Calculated properties

monoclinic C10H12N2 [Cc, #9]; r2SCAN+D3(BJ); conventional cell volume (Z = 4) 816.5 Å³
tetragonal Li-Ag compound LiAg3 [I4/mmm, #139]; DFT (PBEsol); conventional cell volume 128.2 Å³; number of formula units Z 2